With r2SCAN, we obtain for Ca5MgS6 (C2/m) a directionally averaged hole effective mass (harmonic mean) of 0.530 m_0.
With SCAN+rVV10, we obtain for LiVSe2 (R3m) a directionally averaged hole effective mass (harmonic mean) of 1.271 m_0.
With vdW-DF-cx, we obtain for KRhS2 (P-3m1) a directionally averaged hole effective mass (harmonic mean) of 1.294 m_0.
Calculations on PdTeBr2 (P2_1/m) with r2SCAN+D3(BJ) yield a directionally averaged hole effective mass (harmonic mean) of 0.648 m_0 and a largest normal-mode wavenumber at the simulation cell's Brillouin-zone center of 222.3 1/cm.